Computed values

| Crystal | Symmetry | Functional | Energy above hull [meV/atom] | Cohesive energy [eV/atom] | States at Fermi level [per eV per atom] | Unenhanced Sommerfeld coefficient [mJ/(mol K²)] | Density [g/cm³] | Formation energy with spin-orbit coupling [eV/atom] |
|---|---|---|---|---|---|---|---|---|
| trigonal Sc$_{3}$Pd$_{2}$Pt | P$\bar{3}$m1, #164 | r2SCAN meta-GGA | 0.0 | 5.39 | 0.61 | 8.58 | 8.44 | -1.052 |